Calculated properties

We ran DD-RSH-CAM on a Cr dopant on an In site (CrIn) in In6WO12 [R-3] and found that its FWHM at 300 K of the luminescence from electron capture by a centre of charge +1 is 0.93 eV.

When BaCaAsI [R3m] is calculated with r²SCAN+rVV10, the Vzz(I) is 0.49 ×10²¹ V/m², the I-site field-gradient asymmetry parameter is 0.00, the absolute value of eQV_zz/h at the iodine nucleus is 8.10 MHz and the maximum iodine nuclear quadrupole resonance (NQR) frequency is 2.43 MHz.